First-principles data

formula, symmetry, theory, lowest optical-branch frequency at the BZ center (negative for an imaginary mode) [cm⁻¹], average linear CTE at 300 K [ppm/°C], basal-plane linear expansion coefficient α⊥ at 300 K [ppm/°C], CTE ∥ c at 300 K [ppm/°C], average Grüneisen parameter at 300 K, molar heat capacity at constant pressure and 300 K [J/(mol K)]
trigonal In2NP, P3m1, PBEsol, 57.34, 5.163, 6.071, 3.346, 0.742, 87.16